Simulation summary

compound, symmetry, system, theory, r2SCAN BTE mode-averaged phonon linewidth normalized by frequency at 300 K [%], "Wigner coherence term as a fraction of the total lattice thermal conductivity at 300 K (r2SCAN, Boltzmann transport) [%]"
monoclinic Mn4H7, No. 11, "temperature: 300, grain: 20", Boltzmann equation in r²SCAN+rVV10, 8.00, 11.07
trigonal Sn2Ba, No. 164, temperature: 300, Boltzmann equation in r²SCAN+rVV10, 1.11, 1.79